Computed values

Within r²SCAN, CaFeN3 (Cmcm) is found to have an energy above hull of 101 meV/atom, a cohesive energy of 4.66 eV/atom, a states at Fermi level of 0.07 per eV per atom, an unenhanced Sommerfeld coefficient of 0.80 mJ/(mol K²) and a density of 3.60 g/cm³. Ni4AgIn (F-43m) was studied in r²SCAN, where its energy above hull equals 128 meV/atom, its cohesive energy equals 3.93 eV/atom, its states at Fermi level equals 0.82 per eV per atom, its unenhanced Sommerfeld coefficient equals 11.58 mJ/(mol K²) and its density equals 9.66 g/cm³. Within r²SCAN, Mg3Pd12Zn (P4/mmm) is found to have an energy above hull of 22 meV/atom, a cohesive energy of 3.91 eV/atom, a states at Fermi level of 0.95 per eV per atom, an unenhanced Sommerfeld coefficient of 35.7 mJ/(mol K²) and a density of 9.78 g/cm³. Within r²SCAN, Sr2IrAl3 (P6_3/mmc) is found to have an energy above hull of 68 meV/atom, a cohesive energy of 4.09 eV/atom, a states at Fermi level of 0.51 per eV per atom, an unenhanced Sommerfeld coefficient of 7.26 mJ/(mol K²), a density of 5.68 g/cm³ and a formation energy with spin-orbit coupling of -0.504 eV/atom. Ca8As5S (I-4) was studied in r2SCAN+rVV10, where its energy above hull equals 28 meV/atom, its cohesive energy equals 4.09 eV/atom, its states at Fermi level equals 0.47 per eV per atom, its unenhanced Sommerfeld coefficient equals 15.4 mJ/(mol K²) and its density equals 3.50 g/cm³. La5Mg4Sn (P4/mmm) was studied in r²SCAN, where its energy above hull equals 58 meV/atom, its cohesive energy equals 3.24 eV/atom, its states at Fermi level equals 0.87 per eV per atom, its unenhanced Sommerfeld coefficient equals 20.5 mJ/(mol K²), its density equals 4.80 g/cm³ and its formation energy with spin-orbit coupling equals -0.264 eV/atom. Mg3Pd12Cu (P4/mmm) was studied in r²SCAN, where its energy above hull equals 14 meV/atom, its cohesive energy equals 4.00 eV/atom, its states at Fermi level equals 0.95 per eV per atom, its unenhanced Sommerfeld coefficient equals 36.0 mJ/(mol K²) and its density equals 9.84 g/cm³. Within r²SCAN, Sc3Co (Pnma) is found to have an energy above hull of 27 meV/atom, a cohesive energy of 4.32 eV/atom, a states at Fermi level of 1.07 per eV per atom, an unenhanced Sommerfeld coefficient of 10.08 mJ/(mol K²) and a density of 3.95 g/cm³. YScCu3 (Cmcm) was studied in r²SCAN, where its energy above hull equals 30 meV/atom, its cohesive energy equals 4.19 eV/atom, its states at Fermi level equals 0.68 per eV per atom, its unenhanced Sommerfeld coefficient equals 8.05 mJ/(mol K²) and its density equals 5.99 g/cm³. Within r²SCAN, YMgB14 (Imma) is found to have an energy above hull of 41 meV/atom, a cohesive energy of 6.03 eV/atom, a states at Fermi level of 0.11 per eV per atom, an unenhanced Sommerfeld coefficient of 4.2 mJ/(mol K²) and a density of 3.39 g/cm³. Within r2SCAN+rVV10, Cs3Pu2Br7 (Cmmm) is found to have an energy above hull of 55 meV/atom, a cohesive energy of 3.57 eV/atom, a states at Fermi level of 0.11 per eV per atom, an unenhanced Sommerfeld coefficient of 3.1 mJ/(mol K²), a density of 5.04 g/cm³ and a formation energy with spin-orbit coupling of -1.838 eV/atom. Sc8IrCu2 (C2/m) was studied in r²SCAN, where its energy above hull equals 1 meV/atom, its cohesive energy equals 4.65 eV/atom, its states at Fermi level equals 0.41 per eV per atom, its unenhanced Sommerfeld coefficient equals 10.8 mJ/(mol K²), its density equals 5.07 g/cm³ and its formation energy with spin-orbit coupling equals -0.364 eV/atom. Zr3FeZn (Fmmm) was studied in r²SCAN, where its energy above hull equals 132 meV/atom, its cohesive energy equals 4.70 eV/atom, its states at Fermi level equals 0.82 per eV per atom, its unenhanced Sommerfeld coefficient equals 9.60 mJ/(mol K²) and its density equals 6.82 g/cm³. Within r²SCAN, Zr2Co2In (Cmmm) is found to have an energy above hull of 27 meV/atom, a cohesive energy of 4.97 eV/atom, a states at Fermi level of 0.51 per eV per atom, an unenhanced Sommerfeld coefficient of 6.05 mJ/(mol K²) and a density of 7.78 g/cm³. Within r²SCAN, TaNiGe (P4/nmm) is found to have an energy above hull of 52 meV/atom, a cohesive energy of 5.89 eV/atom, a states at Fermi level of 0.46 per eV per atom, an unenhanced Sommerfeld coefficient of 3.24 mJ/(mol K²), a density of 12.26 g/cm³ and a formation energy with spin-orbit coupling of -0.400 eV/atom. Sr3LaMg8 (R3m) was studied in r²SCAN, where its energy above hull equals 11 meV/atom, its cohesive energy equals 2.03 eV/atom, its states at Fermi level equals 0.77 per eV per atom, its unenhanced Sommerfeld coefficient equals 21.7 mJ/(mol K²) and its density equals 2.70 g/cm³. Within r²SCAN, Cu13Ge2 (P-1) is found to have an energy above hull of 23 meV/atom, a cohesive energy of 3.87 eV/atom, a states at Fermi level of 0.26 per eV per atom, an unenhanced Sommerfeld coefficient of 9.2 mJ/(mol K²) and a density of 8.99 g/cm³. Within r²SCAN, La8RuGe2 (C2/m) is found to have an energy above hull of 94 meV/atom, a cohesive energy of 4.57 eV/atom, a states at Fermi level of 0.92 per eV per atom, an unenhanced Sommerfeld coefficient of 23.9 mJ/(mol K²) and a density of 6.53 g/cm³. Li2ScSbO (P4/mmm) was studied in r²SCAN, where its energy above hull equals 61 meV/atom, its cohesive energy equals 4.28 eV/atom, its states at Fermi level equals 0.02 per eV per atom, its unenhanced Sommerfeld coefficient equals 0.25 mJ/(mol K²), its density equals 4.37 g/cm³ and its formation energy with spin-orbit coupling equals -1.771 eV/atom. Within r²SCAN, CaZnAl (Imm2) is found to have an energy above hull of 0.0 meV/atom, a cohesive energy of 2.72 eV/atom, a states at Fermi level of 0.37 per eV per atom, an unenhanced Sommerfeld coefficient of 2.58 mJ/(mol K²) and a density of 3.40 g/cm³. Within r2SCAN+rVV10, PuHfCl6 (C2/m) is found to have an energy above hull of 66 meV/atom, a cohesive energy of 4.51 eV/atom, a states at Fermi level of 0.20 per eV per atom, an unenhanced Sommerfeld coefficient of 3.68 mJ/(mol K²), a density of 4.82 g/cm³ and a formation energy with spin-orbit coupling of -2.191 eV/atom. Within r²SCAN, Ti2S (Pnnm) is found to have an energy above hull of 0.0 meV/atom, a cohesive energy of 5.32 eV/atom, a states at Fermi level of 0.62 per eV per atom, an unenhanced Sommerfeld coefficient of 4.35 mJ/(mol K²) and a density of 4.84 g/cm³. As measured, it has a density of 4.6 g/cm³. Within r²SCAN, Hf2Co6B (Fm-3m) is found to have an energy above hull of 54 meV/atom, a cohesive energy of 5.55 eV/atom, a states at Fermi level of 0.31 per eV per atom, an unenhanced Sommerfeld coefficient of 6.57 mJ/(mol K²), a density of 11.43 g/cm³ and a formation energy with spin-orbit coupling of -0.300 eV/atom. Ba4PtIn (P2_1/m) was studied in r²SCAN, where its energy above hull equals 70 meV/atom, its cohesive energy equals 3.22 eV/atom, its states at Fermi level equals 0.88 per eV per atom, its unenhanced Sommerfeld coefficient equals 12.42 mJ/(mol K²), its density equals 5.78 g/cm³ and its formation energy with spin-orbit coupling equals -0.491 eV/atom.